crystal & symmetry & theory & shortest S nearest-neighbour distance [Å] \\
\hline
monoclinic Ga$_{2}$Cu$_{2}$Se$_{3}$S & C2 & hybrid DFT (HSE06) & 2.306 \\